{"formula": "Li5Sn2", "sg": "R-3m", "xc": "DFT (LDA)", "volume of the unit cell (hexagonal axes, 21 atoms) [Å³]": 352.9}
{"formula": "monoclinic In₄BAs₂PSb₂", "sg": "Cm", "xc": "DFT-HSE06", "cell volume [Å³]": 533.2, "number of atoms in the cell": 20, "volume per atom [Å³]": 26.66}
{"formula": "tetragonal BiIn", "sg": "P4/nmm", "xc": "DFT (LDA)", "unit-cell volume (Z = 2) [Å³]": 116.5}
{"formula": "cubic Sn₇Co₃", "sg": "Im3̄m", "xc": "DFT-r2SCAN", "unit cell volume [Å³]": 770.4, "number of formula units Z": 4}
{"formula": "tetragonal GaSc₂Si₂", "sg": "P4/mbm", "xc": "DFT (LDA)", "volume of the conventional unit cell [Å³]": 164.8, "number of formula units Z": 2}
{"formula": "arsenopyrite-type FeAsSe", "xc": "DFT-r2SCAN", "unit cell volume [Å³]": 188.3, "number of formula units Z": 4}
{"formula": "tetragonal HfFe₄Si₃", "sg": "P4/mmm", "xc": "SevenNet-0 (machine-learned potential)", "unit cell volume (Z = 1) [Å³]": 93.85, "volume per atom [Å³]": 11.73}
{"formula": "hexagonal MoLa₂N₂O₂", "sg": "P6̄m2", "xc": "SevenNet-l3i5 (machine-learned potential)", "remark": "doubtful: it relaxed to a cell whose proportions differ from the given one's by over 8%", "cell volume V (7 atoms) [Å³]": 118.1}
{"formula": "orthorhombic Au₅Ni₃Ca₈", "sg": "Cmm2", "xc": "DFT-r2SCAN", "volume of the conventional unit cell (32 atoms) [Å³]": 767.7}
{"formula": "CSb3", "sg": "P321", "xc": "r2SCAN+rVV10", "unit-cell volume (Z = 6) [Å³]": 626.2}
{"formula": "tetragonal Rh₄La₂Si₄ON", "sg": "P4/mmm", "xc": "DFT-PBEsol", "unit cell volume [Å³]": 188.4, "number of atoms in the cell": 12}
{"formula": "cubic InAuMg", "sg": "F4̄3m", "xc": "r2SCAN+rVV10", "volume of the unit cell (Z = 4) [Å³]": 265.1, "volume per atom [Å³]": 22.09}
{"formula": "alpha-LiAlO2", "sg": "R-3m", "xc": "PBE+D3(BJ)", "volume of the unit cell (hexagonal axes, 12 atoms) [Å³]": 96.07}
{"formula": "trigonal Al₆As₅N", "sg": "P31m", "xc": "DFT-PBEsol", "cell volume [Å³]": 241.7, "number of atoms in the cell": 12}
{"formula": "hexagonal BiCl₃", "sg": "P6₃", "xc": "r2SCAN+rVV10", "unit cell volume [Å³]": 205.2, "number of atoms in the cell": 8, "volume per atom [Å³]": 25.65}
{"formula": "Y3GaAl3", "sg": "Imm2", "xc": "DFT-r2SCAN", "unit cell volume (Z = 2) [Å³]": 320.9}
{"formula": "monoclinic W₇Ba₁₆PoO₄₀", "sg": "Cm", "xc": "DFT-HSE06", "unit cell volume (128 atoms) [Å³]": 1985}
{"formula": "hexagonal Pt₅Ba", "sg": "P6/mmm", "xc": "OFR2", "cell volume [Å³]": 114.2, "number of atoms in the cell": 6}
{"formula": "orthorhombic Al₂Te₃", "sg": "Imm2", "xc": "MACE-MPA-0 (machine-learned potential)", "unit cell volume (10 atoms) [Å³]": 333.2}
{"formula": "orthorhombic Mo₂B₃", "sg": "Cmcm", "xc": "DFT-PBEsol", "unit cell volume (Z = 4) [Å³]": 184.8}
{"formula": "Sr2CuSb", "sg": "I4/mmm", "xc": "DFT-HSE06", "volume of the conventional unit cell [Å³]": 243.8, "number of atoms in the cell": 8}
{"formula": "CuGa5O8", "sg": "F-43m", "xc": "DFT-r2SCAN", "unit cell volume (56 atoms) [Å³]": 577.4}
{"formula": "rhodplumsite (Pb₂Rh₃S₂)", "xc": "SevenNet-l3i5 (machine-learned potential)", "cell volume (hexagonal axes, 21 atoms) [Å³]": 413.1}
{"formula": "HoNi3Ga7", "sg": "R-3c", "xc": "DFT-PBE", "conventional cell volume (hexagonal axes) [Å³]": 1041, "number of formula units Z": 6}
{"formula": "orthorhombic AgAcBaO₃", "sg": "Imm2", "xc": "DFT-r2SCAN", "volume of the unit cell [Å³]": 217.7, "number of formula units Z": 2}
{"formula": "zinc-blende SnGe", "xc": "WC", "volume of the conventional unit cell [Å³]": 228.4, "number of formula units Z": 4}
{"formula": "Ni3Sn-type AlLa₃", "sg": "P6₃/mmc", "xc": "DFT-r2SCAN", "unit-cell volume (8 atoms) [Å³]": 247.6}
{"formula": "rhombohedral Ni₉Mg₂Ce", "sg": "R3̄m", "xc": "DFT-r2SCAN", "unit-cell volume (hexagonal axes, 36 atoms) [Å³]": 471.2}
{"formula": "tetragonal TaLa₂ON₃", "sg": "I4mm", "xc": "DFT-r2SCAN", "volume of the conventional unit cell (14 atoms) [Å³]": 209.0}
{"formula": "TbPd5Ge", "sg": "P4/mmm", "xc": "DFT-PBEsol", "cell volume V (Z = 1) [Å³]": 114.7, "volume per atom [Å³]": 16.39}
{"formula": "hexagonal SnAgBa", "sg": "P6̄m2", "xc": "DFT-PBEsol", "cell volume V [Å³]": 88.92, "number of formula units Z": 1, "volume per atom [Å³]": 29.64}
{"formula": "cubic ZrHf", "sg": "Pm3̄m", "xc": "DFT-PBE", "unit-cell volume [Å³]": 45.09, "number of formula units Z": 1}